* V4FeNiO12 (space group C2): r2SCAN+U and HSE06 strongest infrared line 667 cm-1, strongest infrared line's intensity 9432 km/mol, total infrared intensity 20016 km/mol, highest polar longitudinal frequency 1027 cm-1
* Al4Ir5RuMo2 (space group I4/mmm), -0.8% uniaxial strain along [100]: r2SCAN lattice constant c 19.90 Å, density 13.71 g/cm³, mean distance to the nearest neighbour 2.584 Å, shortest distance from Al to its first shell of neighbours 2.532 Å, longest distance from Al to its first shell of neighbours 3.040 Å, mean transverse strain 0.240 %
* Ag2MgSnSe4 (space group I-42m), (001) surface, ending in half a plane of Ag over 2 Se, from the bulk band edges: HSE06 surface ionization energy 5.57 eV
* La5Zn2Sn5 (space group C2/m): r2SCAN calculated band gap with spin-orbit coupling 0.00 eV
* Fe5MnNb2B2 (space group P4/mbm): r2SCAN electrons per atom (filled shells, B 2p) 2.7, band centre from the Fermi level (filled shells, B 2p) -4.13 eV
* Na2CsCl3 (space group P-3m1): LDA bulk modulus 26 GPa
* Al2S3 (space group Cmc21): HSE06 calculated least direct gap 4.00 eV, calculated band gap with spin-orbit coupling 3.65 eV [measured: Al2S3 (α, P61): band gap 4.1 eV (300 K)]
* iridium(III) sulfide (space group Pbcn), substitutional Pm impurity at the Ir site, in the growth that favours it most: r2SCAN with HSE06 band edges formation energy with Fermi level at valence band top (charge +2) 3.38 eV, formation energy with Fermi level at valence band top (charge +1) 3.12 eV, formation energy with Fermi level at valence band top (charge 0) 3.05 eV
* Ag3Au5 (space group Pmm2): r2SCAN mean interband ε2 from 800 to 2500 nm 20
* Ga4PdIr3Ca2 (001) surface (space group P-4m2), top layer Ca, then Ir: r2SCAN work function 2.70 eV
* Ir3RuSr8O16 (space group I-4): r2SCAN mean Bader basin volume (Sr) 16.4 Å³, mean Bader basin volume (Ru) 10.0 Å³, mean Bader basin volume (Ir) 11.9 Å³, mean Bader basin volume (O) 13.2 Å³
* CrInBi2O6 (space group P21/c): r2SCAN+U magnetisation 0.28 T
* InAu2Mg2 (space group P4/mbm): r2SCAN interband ε2 (0.5 eV) 122, interband ε2 (0.75 eV) 87, interband ε2 (1 eV) 78, interband ε2 (1.25 eV) 33, interband ε2 (1.5 eV) 20, interband ε2 (2 eV) 12
* Pd5SrTe2 (space group Immm): r2SCAN absorption of a small sphere in water (400 to 700 nm) 24 μm²/μm³, absorption of a small sphere in water (700 to 1350 nm) 10 μm²/μm³
* vanadium(III) oxyfluoride (001) surface (space group Pnma), 10.3 Å film: HISS calculated band gap 2.80 eV
* PbZnAg2S4 (space group I-4): PBEsol lowest optical phonon at the zone centre (negative if imaginary) 33.92 cm⁻¹
* AlAuHf2 (space group Amm2): r2SCAN states at the Fermi level per eV per atom of its element (Hf 5d) 1.19, states at the Fermi level per eV per atom of its element (Au 5d) 0.15, states at the Fermi level per eV per atom of its element (Al 3p) 0.27
* Hf2Nb5Co (space group P4/mmm): r2SCAN magnetic moment 0.07 μB/atom
* LiCdSb (space group P63mc): r2SCAN density 5.440 g/cm³, mean distance to the nearest neighbour 2.878 Å, lattice constant a 4.681 Å, lattice constant c 7.757 Å, mean distance from the Cd site to its 7 nearest neighbours 3.058 Å
* rhombohedral yttrium oxyfluoride (space group R-3m), Mo interstitial defect: r2SCAN with HSE06 band edges (remark: further charges may be stable) emission width at 300 K (hole capture at charge +1) 0.67 eV
* pyrite-type GeN2 (space group Pa-3), Sn substituting for Ge, 1 in 8: PBEsol substitution energy 1.19 eV
* Au2Ga2Bi (space group I4/mmm): r2SCAN absorption of a small sphere in water (400 to 700 nm) 9.6 μm²/μm³, absorption of a small sphere in water (700 to 1350 nm) 2.6 μm²/μm³
* TiFe4Au (space group F-43m): r2SCAN states at Fermi level with spin-orbit coupling 0.40 per eV per atom
* YPt3 contact on InAs(001): r2SCAN with HSE06 band edges (remark: this method failed its lab check) electron barrier -0.36 eV, hole barrier 0.61 eV
* iron metagermanate (space group C2/c): r2SCAN+U elastic constant (C46) 5.3 GPa
* RhScBa3O6 (space group R-3c), at 300 K: r2SCAN cubic forces at classical thermal displacements percent of harmonic 15, four phonon percent of heat carrying phonons scattering 4, tunnelling percent of conductivity 6
* CaYZn10 (space group Pmmm): r2SCAN absorption of a small sphere in water (400 to 700 nm) 12 μm²/μm³, absorption of a small sphere in water (700 to 1350 nm) 6.4 μm²/μm³
* Ir4ScGe2 (space group P42/mnm): r2SCAN mean Bader charge (Sc) 1.71 e, mean Bader charge (Ir) -0.61 e, mean Bader charge (Ge) 0.37 e
* RuAsP (space group P2/m), at 600 K: r2SCAN median free path (heat carriers) 29 nm, median speed (heat carriers) 3.4 km/s, median lifetime (heat carriers) 8.0 ps
* Ga2In2Ag4Mg3 (space group P-3m1): r2SCAN unscreened plasma energy of free electrons 6.70 eV, least unscreened plasma energy over polarisations 6.63 eV, lowest plasmon 10.70 eV, plasmonic quality −ε1/ε2 at 633 nm 0.85, sunlight absorbed by an opaque piece 22 %, daylight through a 10 nm film 23 %
* Al2Cr3WC2 (11-20) surface (space group P3m1), 5.7 Å film: HSE06 (remark: doubtful) work function 4.24 eV
* Ir2Au (space group P-3m1): r2SCAN density 21.12 g/cm³, energy above competing phases 231 meV/atom, cohesive energy 5.66 eV/atom, states at Fermi level 0.78 per eV per atom